With HSEsol, we obtain for LiAl3SnSb2 [Imm2] a formation energy of -0.23 eV atom⁻¹.
Calculations on indium molybdenum selenide (In2Mo15Se19) [R-3c, #167] with r²SCAN yield an absorption cross section per unit volume of a small sphere in water from 400 to 700 nm of 7.6 μm²/μm³ and an absorption cross section per unit volume of a small sphere in water from 700 to 1350 nm of 2.9 μm²/μm³.
With HSE06, we obtain for a neutral missing tantalum atom (site 1 of 2) in Ta2WSe2Te4 [P3m1, #156] (36-atom supercell, elemental reference states) (remark: doubtful: it includes the strain energy of another functional's geometry) a ΔEf of 2.01 eV.
Calculations on F [Cmce] with r2SCAN+rVV10 yield a shortest F–F bond length of 1.40 Å.
Calculations on YP5O14 [C2/c, #15] with r²SCAN yield a root-mean-square displacement of Y along one axis at 0 K of 0.036 Å, a root-mean-square displacement of P along one axis at 0 K of 0.041 Å and a root-mean-square displacement of O along one axis at 0 K of 0.061 Å.
Calculations on Ir8Ni intermetallic [I4/mmm, #139] (at 15 GPa) with r²SCAN yield a change in cell volume of -3.744 %.
With r²SCAN, we obtain for Ba2Cd3O5 [C2/m] a formation energy of -1.89 eV atom⁻¹.
Calculations on SmB3O6 [C2/c, #15] (temp. 600 K) with r²SCAN yield a median heat-carrier MFP of 1.9 nm, a thermal-conductivity-weighted median phonon group velocity of 3.4 km s⁻¹ and a median phonon scattering time for heat-carrying modes of 0.72 ps.
With r²SCAN, we obtain for CaAg2Zn intermetallic [Pnma, #62] an absorption cross section per unit volume of a small sphere in water from 400 to 700 nm of 27 μm²/μm³ and an absorption cross section per unit volume of a small sphere in water from 700 to 1350 nm of 3.6 μm²/μm³.
Calculations on LaAmCl4 [C2/c] with r2SCAN+rVV10 yield a magnitude of ms(Am) with SOC of 6.42 μ_B.
With r2SCAN+rVV10, we obtain for the Sr2BiGeS5 (010) surface [Cmc21, #36] (S termination above S) a perpendicular relaxation of the outermost sulfur atoms away from the slab's central plane of -0.13 Å.
With PET-OMAD-S+D3(BJ) (machine-learned potential), we obtain for indium gallium selenide (InGa2Se3) [C2/m, #12] a mean atomic volume of 24.0 Å^3/atom.